{"compound": "Fe2AsTe", "space_group": "P6_3/mmc", "method": "r²SCAN", "remark": "doubtful: it relaxed to a cell whose proportions differ from the given one's by over 8%", "mean atomic volume [A^3/atom]": 18}
{"compound": "ZrS2", "space_group": "R-3m", "system": "-2% biaxial strain in the (0001) plane", "method": "rev-vdW-DF2", "mean atomic volume [A^3/atom]": 22}
{"compound": "BiMn(AsO4)2", "space_group": "I-4m2", "method": "r²SCAN+U", "mean atomic volume [A^3/atom]": 13}
{"compound": "C20H14Te2", "space_group": "C2/c", "method": "r²SCAN+rVV10", "mean atomic volume [A^3/atom]": 11}
{"compound": "In2USnTe4 (indium uranium tin telluride)", "space_group": "P2/m", "method": "r²SCAN+rVV10", "mean atomic volume [A^3/atom]": 33}
{"compound": "Ti2NbZn", "space_group": "I4/mmm", "method": "GGA-PBEsol", "mean atomic volume [A^3/atom]": 16}
{"compound": "MnZnF4 (manganese zinc fluoride)", "space_group": "P-1", "method": "r²SCAN", "remark": "not the ground state", "mean atomic volume [A^3/atom]": 12}
{"compound": "La4Pt4Bi3Sb", "space_group": "Imm2", "method": "MACE-MPA-0 (machine-learned potential)", "mean atomic volume [A^3/atom]": 27}